First-principles data

vdW-DF-C09 run on Sn3Ge5 (P-4m2), +0.75% biaxial strain in the (110) plane finished: near-Fermi-level density of states (DOS, window half-width ≈ 0.2 eV) = 0.057 states/eV per atom
r2SCAN+U run on monoclinic Li₄Fe₂Si₃O₁₀ (No. 15) finished: wavenumber of the lowest optical phonon at the Γ point = 57 cm-1
r²SCAN run on orthorhombic ScPdCu (No. 63) finished: ρ(300 K) = 19 μΩ-cm
r2SCAN shifted to the HSE06 gap run on orthorhombic CdP₆N₁₂H₄ (No. 64) finished: static index of refraction (electronic only) = 1.94, clamped-ion dielectric permittivity ε(∞) = 3.78, RI at 589 nm = 1.97, static electronic birefringence = 0.034, optical anisotropy Δn (589 nm) = 0.039, Abbe number = 47
r²SCAN run on monoclinic Ba(BrO₃)₂·H₂O (No. 15) finished: formation energy from the elements = -0.8 eV per atom; vs measured: formation enthalpy -243.84 kcal/mol for Ba(BrO3)2(H2O) (298 K)
r²SCAN run on tetragonal SnTe₃ (No. 129) finished: lattice constant a = 4.429 angstrom, c lattice constant = 13.14 angstrom, ρ_calc = 6.460 g/cm^3, mean nearest-neighbour distance = 3.096 angstrom
r2SCAN+U run on orthorhombic MgFeGeO₄ (No. 74) finished: Curie-Weiss temperature θCW = -67 K
HSE run on amorphous ZrO2, interstitial H, mean over sites (remark: this method missed its lab check; a learned potential made the glass; only 1 of 12 sites gave a value) finished: E_vert(0→+1) referenced to the valence band maximum = 3.49 eV, vertical trap depth below the conduction band edge for q = 0 → +1 = 1.77 eV
r²SCAN run on Y2CoIrGa4 (Amm2) finished: Drude plasma frequency = 2.53 eV, r.m.s. Fermi speed = 2.51 ×10⁵ m/s, ρλ = 21.4 ×10⁻¹⁶ Ω m², smallest intraband plasma frequency = 2.25 eV, Drude plasma energy (maximum over directions) = 2.79 eV, product of resistivity and electron mean free path along the most favourable axis = 19.3 ×10⁻¹⁶ Ω m²
r2SCAN+rVV10 run on rock-salt lead monoselenide, neutral Se monovacancy, Se-rich regime finished: formation energy without structural relaxation = 2.65 eV, total magnetic moment change ΔM = 0.0 Bohr magnetons
r2SCAN+rVV10 run on monoclinic Na₂YPaTe₄ (No. 10) finished: average volume of sodium atoms by Bader partitioning = 10.0 Å^3, average volume of yttrium atoms by Bader partitioning = 16.7 Å^3, average volume of protactinium atoms by Bader partitioning = 24.4 Å^3, average volume of tellurium atoms by Bader partitioning = 47.4 Å^3
r²SCAN run on hexagonal Y₁₀Ga₃As₃ (No. 189) finished: DOS at the Fermi level = 0.40 per eV per atom
r²SCAN run on trigonal LaCu₂P₂ (No. 164) finished: centre of gravity of the occupied P 3p states with respect to the Fermi energy = -3.02 eV
PBEsol+DMFT run on PbTiSe3 (Amm2), on the lattice of PbHfSe3 finished: maximum long-time d-shell magnetic moment in the paramagnetic phase = 0.006 Bohr magnetons, largest unscreened (instantaneous) d-shell local moment = 1.494 Bohr magnetons
HSE run on Al7NP6 (I-4m2) finished: ρ_calc = 2.473 g/cm^3, mean nearest-neighbour distance = 2.282 angstrom, lattice constant a = 3.774 angstrom, c lattice constant = 36.66 angstrom, average distance from the Al site to its 4 nearest neighbors = 2.304 angstrom
r2SCAN+rVV10 run on bilayer with HfSSe on top of tin disulfide finished: interlayer adhesion energy = 13.06 meV/Å^2, d_int = 3.445 angstrom, potential step due to the interface dipole = 0.036 eV